Simulation summary

According to PBEsol, Cs4MoS4 (#215) (remark: another spin order may be lower) has a total spin moment of 2.00 μB/formula unit. At the PBE level, Fe2Pb (P63/mmc) (remark: another spin order may be lower) shows a total spin moment of 4.62 μB/formula unit. According to r2SCAN, Nb3C2N (#194) has a total spin moment of 0.00 μB/formula unit. According to r2SCAN, BaSn2O5 (#12) has a total spin moment of 0.00 μB/formula unit.